Ru2FeSn (Fm-3m), (111) surface by r²SCAN => surface energy 2.34 J/m²
TiP2S8Cl2 (P2_1/c, No. 14) by r²SCAN+rVV10 => energy above hull 0.0 meV/atom, cohesive energy 3.69 eV/atom, density 2.27 g/cm³
Ca2AlTaO6 (Fm-3m, No. 225) by PBEsol (remark: without LO-TO splitting) => highest zone-center phonon 910 cm⁻¹
Sc2Mg2Pd3 (R-3m, No. 166) by r²SCAN => plasma frequency 4.27 eV, rms Fermi velocity 4.78 ×10⁵ m/s, resistivity times mean free path 14.5 ×10⁻¹⁶ Ω m², lowest plasma frequency 3.86 eV, highest plasma frequency 4.46 eV, resistivity times mean free path along best axis 13.4 ×10⁻¹⁶ Ω m²
ScGa2AlO6 (C2/c, No. 15) by r²SCAN shifted to the HSE06 gap => refractive index at 589 nm (nearly perpendicular to the bc plane) 1.84, refractive index at 589 nm (along b) 1.89, refractive index at 589 nm (at 4° from c) 1.89
L12 TiRh3 by OFR2 => longitudinal speed of sound 6.44 km/s, transverse speed of sound 3.62 km/s, Debye temperature 495 K; vs measured: Debye temperature = 526 K (calorimetric)
Zr2Se2S (Immm, No. 71) by r²SCAN => states at the Fermi level per eV per atom of its element (Zr 4d) 0.86, states at the Fermi level per eV per atom of its element (Se 4p) 0.10, states at the Fermi level per eV per atom of its element (S 3p) 0.096
PdCu2Sn4 (R-3m, No. 166) by SevenNet-0 (machine-learned potential) => lowest optical phonon at the zone centre (negative if imaginary) 53.27 cm⁻¹
anglesite (lead sulfate) (Pnma, No. 62), (101) surface, Pb termination above 2 O, from the bulk band edges by HSE06 => surface electron affinity 1.69 eV
TaRu2Sb (P4/mmm, No. 123) by PBEsol => elastic Debye temperature 288.0 K
AgZn2BO4 (I-42m, No. 121), p-type conduction by HSE06+SOC => Seebeck coefficient at 300 K (doping 1e+18 per cm³) 673 μV/K, Seebeck coefficient at 300 K (doping 1e+19 per cm³) 475 μV/K, Seebeck coefficient at 300 K (doping 1e+20 per cm³) 284 μV/K, Seebeck coefficient at 300 K (doping 1e+21 per cm³) 122 μV/K
lanarkite (monobasic lead sulfate) by r²SCAN => elastic constant (C46) 7.0 GPa